DFT results

Calculations on Zr3NiRhAuZn3 (P-6) with r²SCAN yield an average Zr Bader charge of 1.60 e, an average Ni Bader charge of -1.30 e, an average Rh Bader charge of -1.69 e, an average Au Bader charge of -1.28 e and an average Zn Bader charge of -0.17 e.